DFT results

DFT (r2SCAN) predicts that AgAl3 in Pmmm has an electron-phonon coupling strength λ of 0.454 and an electron mean free path at 300 K of 14.53 nm.
DFT (r2SCAN) gives AgAuMg2 in Fm-3m (relaxed from I4/mmm) an electron-phonon coupling strength λ of 0.275 and an electron mean free path at 300 K of 22.14 nm.